Computed values

We ran HSE06 on AuYSrSe3 (No. 11) and found that its calculated bandgap is 0.93 eV. We ran r2SCAN on Ca2BiO2(AsO4) (Cmc21) and found that its formation energy relative to the convex hull is 0.0 meV per atom, its energy of cohesion is 4.94 eV per atom, its ρ is 5.20 g/cc and its formation energy per atom including spin-orbit coupling is -2.263 eV per atom.